Simulation summary

DFT (r2SCAN) run on Ga3 Mg10 Zn3 (P-62m) finished: absolute value of the nuclear quadrupole coupling constant of gallium = 24.5 MHz, highest zero-field quadrupole resonance frequency of the Ga nuclei = 12.9 MHz
DFT (r2SCAN) run on ordered InP0.8Sb0.2 (I-4m2), +1.5% uniaxial strain along [001] finished: strain energy per atom = 1.083 meV/atom, applied uniaxial stress (σ > 0 for tension) = 0.860 GPa
DFT (r2SCAN) run on Ca2 Ga3 Ir1 (R-3m) finished: Drude plasma energy ħΩ_p = 5.01 eV, root-mean-square Fermi velocity = 6.81 ×10⁵ m/s, ρλ = 13.9 ×10⁻¹⁶ Ω m², ω_p,min = 4.93 eV, plasma frequency along the direction where it is highest = 5.18 eV, product of bulk resistivity and mean free path (ρ_0λ) along the optimal axis = 13.3 ×10⁻¹⁶ Ω m²
DFT (r2SCAN) run on B1 O3 Y1 (Cmcm) finished: 4d orbital population per Y atom (occupied states) = 1.1, VBM-referenced center of mass of the occupied Y 4d partial DOS = -3.11 eV, 2p orbital population per B atom (occupied states) = 1.0, VBM-referenced center of mass of the occupied B 2p partial DOS = -4.26 eV, 2p orbital population per O atom (occupied states) = 4.9, VBM-referenced center of mass of the occupied O 2p partial DOS = -2.57 eV